Computed values

Crystal  Space group  Case  Theory  Heat-carrier mean free path (median) [nm]  v_median of heat-carrying phonons [km/s]  Median relaxation time τ of the heat carriers [ps]
praseodymium orthoarsenate (PrAsO4)  I4_1/a  temperature: 600 K  r²SCAN  18  3.0  4.9
Ca5Ga2N4  Cmce  at 300 K  r²SCAN  46  3.4  11
Y3VO6  Cmc2_1  temperature: 300 K  r2SCAN+U  37  3.3  11
Y2SeS2  Immm  at 300 K  r2SCAN+rVV10  31  2.5  14